Crystal, Space group, Case, Theory, Remark, Result, observed
orthorhombic Ca4Ga3In, "Pmm2, orthorhombic", -, r²SCAN, -, colour CIELAB (L*) 80; colour CIELAB (a*) 3; colour CIELAB (b*) 2; colour CIELAB (C*) 4, -
alpha-lanthanum scandium borate, -, T/K = 600, r²SCAN, -, lattice thermal conductivity 2.0 W/(m K); isotopically pure lattice thermal conductivity 2.0 W/(m K); lattice thermal conductivity in 100 nm grains 1.9 W/(m K); lattice thermal diffusivity 0.62 mm²/s; isochoric heat capacity 3.16 MJ/(m³ K); heat capacity weighted anharmonic linewidth percent of frequency 4.6, -
rhombohedral Au2CaMg, "R-3m, rhombohedral", -, r²SCAN, -, interband ε2 (0.5 eV) 58; interband ε2 (0.75 eV) 25; interband ε2 (1 eV) 13; interband ε2 (1.25 eV) 10; interband ε2 (1.5 eV) 12; interband ε2 (2 eV) 12, -
monoclinic Ag3MnO4, "C2/c, monoclinic", -, HSE06, -, calculated least direct gap 1.59 eV, -
monoclinic Cr3Li4Ni3O16Te2, "Cm, monoclinic", -, r2SCAN+U, -, "sizes of spin moments (with spin-orbit coupling, Ni) 1.58 μB; net spin moment (with spin-orbit coupling) 1.44 μB per formula unit", -
rhombohedral strontium cyanate (SrC2O2N2), "R3c, rhombohedral", "substitutional fluorine on the oxygen site, 18b site (0.17, 0.42, 0.54), in equilibrium with the compound's decomposition products", r2SCAN with HSE06 band edges, further charges may be stable, formation energy with Fermi level in mid gap 2.34 eV, -
Ba3Sb2O6, C2/m, -, r²SCAN, -, formation energy -2.3 eV per atom, -
pure-silica chabazite (silicon dioxide), -, -, r²SCAN, -, bulk modulus 68 GPa, "SiO2 (amorphous, fused quartz): bulk modulus 36.5 GPa"
monoclinic hafnium titanate (HfTiO4), "P2/c, monoclinic", "hafnium vacancy, optimal growth conditions for forming the defect", r2SCAN with HSE06 band edges, -, formation energy with Fermi level in mid gap 3.39 eV, -
monoclinic BiRuTe, "P21/c, monoclinic", -, r²SCAN, -, bulk over shear modulus 1.54; longitudinal sound speed 4.40 km/s; transverse sound speed 2.60 km/s; mean sound speed 2.88 km/s; Debye temperature 298 K; minimum lattice thermal conductivity 0.65 W/(m K), -
LuPt2Si2, I4/mmm, -, r²SCAN, -, states at the Fermi level per eV per atom of its element (Lu 5d) 0.62; states at the Fermi level per eV per atom of its element (Lu 4f) 0.002; states at the Fermi level per eV per atom of its element (Pt 5d) 0.49; states at the Fermi level per eV per atom of its element (Si 3p) 0.33, -
Pd2Pt2Cu3, C2/m, -, r²SCAN, -, mean interband ε2 from 800 to 2500 nm 63, -